r2SCAN+rVV10, harmonic predicts that Al2O2(CO3) (space group P-1) has a r2SCAN ratio of the top to the bottom of the first phonon gap (1 if gapless) of 1.02, a zero-point energy (ZPE) calculated with r2SCAN of 109.1 meV per atom and a phonon entropy at 298 K calculated with r2SCAN of 96.8 J/(mol K). r2SCAN, harmonic gives Ni2Si3 (space group P63/mmc) a r2SCAN ratio of the top to the bottom of the first phonon gap (1 if gapless) of 1, a zero-point energy (ZPE) calculated with r2SCAN of 49.9 meV per atom and a phonon entropy at 298 K calculated with r2SCAN of 111.5 J/(mol K). r2SCAN, harmonic gives CuMg3O4 (space group I4/mcm) a r2SCAN ratio of the top to the bottom of the first phonon gap (1 if gapless) of 1, a zero-point energy (ZPE) calculated with r2SCAN of 68.3 meV per atom and a phonon entropy at 298 K calculated with r2SCAN of 124.8 J/(mol K). r2SCAN, harmonic predicts that PaCF (space group R-3m) has a r2SCAN ratio of the top to the bottom of the first phonon gap (1 if gapless) of 1.08, a zero-point energy (ZPE) calculated with r2SCAN of 56.2 meV per atom and a phonon entropy at 298 K calculated with r2SCAN of 69.9 J/(mol K). r2SCAN, harmonic gives AcCdPO (space group P4/nmm) a r2SCAN ratio of the top to the bottom of the first phonon gap (1 if gapless) of 1.11, a zero-point energy (ZPE) calculated with r2SCAN of 35.9 meV per atom and a phonon entropy at 298 K calculated with r2SCAN of 132.8 J/(mol K). r2SCAN, harmonic gives PdCd (space group P4/mmm) a r2SCAN ratio of the top to the bottom of the first phonon gap (1 if gapless) of 1, a zero-point energy (ZPE) calculated with r2SCAN of 22.1 meV per atom and a phonon entropy at 298 K calculated with r2SCAN of 81.4 J/(mol K). r2SCAN, harmonic predicts that Y3InN2 (space group P63/mmc) (element: In, at: M) has a r2SCAN ratio of the top to the bottom of the first phonon gap (1 if gapless) of 1.28, a zero-point energy (ZPE) calculated with r2SCAN of 43.3 meV per atom, a phonon entropy at 298 K calculated with r2SCAN of 169.2 J/(mol K), a r2SCAN minimum phonon frequency at M (imaginary modes shown as negative) of 56 cm^-1, a centroid of the In-projected phonon DOS calculated with r2SCAN of 83 cm^-1 and a r²SCAN average force constant of indium of 55 N/m. r2SCAN, harmonic gives Al7C3N3 (space group P63mc) a r2SCAN ratio of the top to the bottom of the first phonon gap (1 if gapless) of 1, a zero-point energy (ZPE) calculated with r2SCAN of 91.1 meV per atom and a phonon entropy at 298 K calculated with r2SCAN of 151 J/(mol K). r2SCAN, harmonic gives CsCl-type ruthenium monoaluminide (RuAl) (element: Ru) a r2SCAN ratio of the top to the bottom of the first phonon gap (1 if gapless) of 1.3, a zero-point energy (ZPE) calculated with r2SCAN of 44.5 meV per atom, a phonon entropy at 298 K calculated with r2SCAN of 49.8 J/(mol K), a centroid of the Ru-projected phonon DOS calculated with r2SCAN of 176 cm^-1, a r²SCAN average force constant of ruthenium of 211 N/m and a r2SCAN rms vibrational amplitude of Ru per Cartesian direction at 0 K of 0.0327 Å. r2SCAN, harmonic gives TaMo4 (space group I4/mmm) a r2SCAN ratio of the top to the bottom of the first phonon gap (1 if gapless) of 1, a zero-point energy (ZPE) calculated with r2SCAN of 35.8 meV per atom and a phonon entropy at 298 K calculated with r2SCAN of 143.5 J/(mol K). r2SCAN, harmonic gives Y3Sc2Ge3 (space group P63/mcm) a r2SCAN ratio of the top to the bottom of the first phonon gap (1 if gapless) of 1, a zero-point energy (ZPE) calculated with r2SCAN of 28.1 meV per atom and a phonon entropy at 298 K calculated with r2SCAN of 277.6 J/(mol K). r2SCAN, harmonic gives ZrCoBe (space group Pnma) a r2SCAN ratio of the top to the bottom of the first phonon gap (1 if gapless) of 1.74, a zero-point energy (ZPE) calculated with r2SCAN of 49.4 meV per atom, a phonon entropy at 298 K calculated with r2SCAN of 74.4 J/(mol K) and a harmonic vibrational heat capacity per unit volume at 298 K calculated with r2SCAN of 2.619 MJ/(m³·K).